Calculated properties

According to r2SCAN meta-GGA, Pt2Zr2Mg (P4/mbm, #127) has a reflectance trough wavelength of 480 nm and a minimum reflectance of the dip of 47 %. According to r2SCAN meta-GGA, Ho3Cu4Si4 (Immm) has a reflectance trough wavelength of 540 nm and a minimum reflectance of the dip of 45 %. At the r2SCAN meta-GGA level, TiRh2Pt (P4/mmm) shows a reflectance trough wavelength of 520 nm and a minimum reflectance of the dip of 63 %. According to r2SCAN meta-GGA, IrCaN (P42/mmc, #131) has a reflectance trough wavelength of 550 nm and a minimum reflectance of the dip of 35 %. At the r2SCAN meta-GGA level, InPtTa6 (Pm-3, #200) shows a reflectance trough wavelength of 420 nm and a minimum reflectance of the dip of 53 %. According to r2SCAN meta-GGA, Fe5Co3 (R-3m) has a reflectance trough wavelength of 420 nm and a minimum reflectance of the dip of 51 %. At the r2SCAN meta-GGA level, PtMo2C (P-3m1, #164) shows a reflectance trough wavelength of 450 nm and a minimum reflectance of the dip of 49 %. At the r2SCAN meta-GGA level, Ba2Pd6GaAl (R-3m) shows a reflectance trough wavelength of 610 nm and a minimum reflectance of the dip of 50 %. At the r2SCAN meta-GGA level, Cu5La (F-43m, #216) shows a reflectance trough wavelength of 440 nm and a minimum reflectance of the dip of 48 %. At the r2SCAN meta-GGA level, CaScRh2 (P4/mmm) shows a reflectance trough wavelength of 400 nm and a minimum reflectance of the dip of 29 %. At the r2SCAN meta-GGA level, Al6Cu6Li (Immm, #71) shows a reflectance trough wavelength of 520 nm and a minimum reflectance of the dip of 58 %. According to r2SCAN meta-GGA, CoFeMnV (F-43m, #216) has a reflectance trough wavelength of 400 nm and a minimum reflectance of the dip of 51 %. At the r2SCAN meta-GGA level, GaRh2Y6 (Immm, #71) shows a reflectance trough wavelength of 600 nm and a minimum reflectance of the dip of 53 %. According to r2SCAN+rVV10, LaY2AcSe4 (P2/m) has a reflectance trough wavelength of 410 nm and a minimum reflectance of the dip of 6 %. According to r2SCAN+rVV10, BiY4Te2Se (P2/m, #10) has a reflectance trough wavelength of 510 nm and a minimum reflectance of the dip of 25 %. According to r2SCAN meta-GGA, LaZn4Si3 (P4/mmm) has a reflectance trough wavelength of 540 nm and a minimum reflectance of the dip of 56 %. At the r2SCAN+rVV10 level, Sn4AsTe3 (P4/mmm) shows a reflectance trough wavelength of 500 nm and a minimum reflectance of the dip of 69 %. According to r2SCAN meta-GGA, Nb2TaCa3N6 (C2/m, #12) has a reflectance trough wavelength of 640 nm and a minimum reflectance of the dip of 17 %. At the r2SCAN meta-GGA level, Ni2MnTa (P4/mmm, #123) shows a reflectance trough wavelength of 630 nm and a minimum reflectance of the dip of 55 %. At the r2SCAN meta-GGA level, Zr2Hf5Sc (Fmm2, #42) shows a reflectance trough wavelength of 660 nm and a minimum reflectance of the dip of 53 %. At the r2SCAN meta-GGA level, Ca2Pt2ZnAl (Ibam) shows a reflectance trough wavelength of 400 nm and a minimum reflectance of the dip of 40 %. At the r2SCAN meta-GGA level, RhZn5 (P-62m) shows a reflectance trough wavelength of 470 nm and a minimum reflectance of the dip of 44 %. At the r2SCAN+rVV10 level, BiSr3Se4 (I4/mmm, #139) shows a reflectance trough wavelength of 530 nm and a minimum reflectance of the dip of 9 %. According to r2SCAN meta-GGA, AlGaPt2Mg4 (P-6m2, #187) has a reflectance trough wavelength of 650 nm and a minimum reflectance of the dip of 51 %. At the r2SCAN meta-GGA level, MgY3N (R-3c, #167) shows a reflectance trough wavelength of 570 nm and a minimum reflectance of the dip of 42 %. At the r2SCAN meta-GGA level, Sr2MgZn3In4 (P-4m2) shows a reflectance trough wavelength of 520 nm and a minimum reflectance of the dip of 55 %. At the r2SCAN meta-GGA level, Ti4MoFe3 (P4/mmm) shows a reflectance trough wavelength of 480 nm and a minimum reflectance of the dip of 57 %. At the r2SCAN meta-GGA level, Al4Pt2Ru (R-3m, #166) shows a reflectance trough wavelength of 660 nm and a minimum reflectance of the dip of 39 %. According to r2SCAN meta-GGA, BaSrAgAu (F-43m) has a reflectance trough wavelength of 580 nm and a minimum reflectance of the dip of 26 %. According to r2SCAN meta-GGA, IrY2As (Amm2, #38) has a reflectance trough wavelength of 670 nm and a minimum reflectance of the dip of 39 %. At the r2SCAN meta-GGA level, Rh4MnSc3 (R-3m, #166) shows a reflectance trough wavelength of 410 nm and a minimum reflectance of the dip of 35 %. According to r2SCAN+rVV10, BiAg2CaSb (P4/nmm, #129) has a reflectance trough wavelength of 740 nm and a minimum reflectance of the dip of 39 %.